Simulation summary

DFT-r2SCAN run on trigonal BiMnCsCl6 (space group No. 149) (remark: doubtful) finished: hole effective mass m_h* harmonically averaged over directions = 4.859 m_e
DFT-r2SCAN run on orthorhombic AlDyO3(001) surface, terminated by 2 O over O finished: surface relaxation Δz of the outer O atoms (relative to the slab center, outward positive) = -0.18 Å